Computed values

When BiZnO2Cl in P4mm is calculated with r²SCAN+D4, the bulk modulus B_0 is 71 GPa. When Y4Te4O26S4 in P-1 is calculated with r2SCAN meta-GGA, the bulk modulus B_0 is 25 GPa. When Al3Ni4Mn in Im-3m is calculated with r2SCAN meta-GGA, the bulk modulus B_0 is 170 GPa. When MoPt in Pmma is calculated with r2SCAN meta-GGA, the bulk modulus B_0 is 297 GPa.